Computed values

| Compound | Method | Conventional cell volume (Z = 4) [Å³] |
|---|---|---|
| β-SiC | SevenNet-l3i5 (machine-learned potential) | 84.04 |